Calculated properties

Task: estimate the r²SCAN+U result for KCrCl2F (P4/mmm).
Answer: energy above hull (E_hull) 6 meV per atom, density of states at the Fermi level 0.04 per eV per atom, Sommerfeld constant without mass enhancement 0.50 mJ/(mol K²) and density 2.87 g/cc

Task: estimate the PBEsol+DMFT result for FeNi₂Te₄ (C2/m).
Answer: Sommerfeld coefficient γ 19.936 mJ/(mol K²)

Task: estimate the PBEsol+DMFT result for Ti₆InBi (P6̄m2).
Answer: Sommerfeld coefficient γ 33.056 mJ/(mol K²)

Q: What does r²SCAN+U give for FeIn₂AlO₆ (R3)?
A: The phonon contribution to the entropy (T = 50 K) is 8 J/(mol K), the phonon contribution to the entropy (T = 100 K) is 36 J/(mol K), the phonon contribution to the entropy (T = 200 K) is 107 J/(mol K), the phonon contribution to the entropy (T = 298 K) is 174 J/(mol K), the phonon contribution to the entropy (T = 600 K) is 323 J/(mol K) and the phonon contribution to the entropy (T = 1000 K) is 444 J/(mol K).